Simulation summary

r2SCAN gives HfNb3C3N (P4mm) a magnetic moment per formula unit of 0.00 μB.
r2SCAN+rVV10 gives OPbSc3 (Pm-3m) a net moment of 0.00 μB/formula unit.
r2SCAN predicts that GaLuPt2 (Cmcm) has a total magnetic moment of 0.00 μB/formula unit.
revTPSS gives manganese sulfide (R-3m) a magnetic moment of 0.00 μB per formula unit.
r2SCAN predicts that O3TiTl2 (Pnma) has a magnetic moment of 0.00 μB/formula unit.
r2SCAN+U predicts that AlCrF6 (P312) (remark: the magnetic order is undecided) has a total spin moment of 3.00 μB/formula unit.
r2SCAN+U+rVV10 gives ClFeO4W (P4/nmm) a magnetic moment of 0.00 μB per formula unit.
r2SCAN gives Li3Cd2SbO6 (C2/m) a magnetic moment of 0.00 μB per formula unit.
PBE+U gives F7Mn2SrTl (Imma) a total magnetic moment of 0.00 μB per formula unit.
r2SCAN gives IrRh4Sb3Sr2 (P-4m2) a total spin moment of 0.00 μB/formula unit.
r2SCAN gives TlPd2TiO5 (Imma) a total spin moment of 0.00 μB/formula unit.
HSE06 predicts that As2PtSr3 (R-3c) has a net magnetic moment of 0.00 μB/formula unit.